Simulation summary

Formula	Space group	System	Method	Remark	Activation barrier E_a for dissociating gaseous N2 on the surface, calculated with the RPBE functional [eV]	Dissociation barrier of adsorbed N2 (RPBE) [eV]	N2 dissociation TS energy (RPBE) [eV]	E_ads(dissociated N2, adjacent fragments, RPBE) [eV]
LaRu2Si	Cmcm	(110) surface	RPBE	on (110), next to La and Ru	0.35	1.15	0.35	-0.01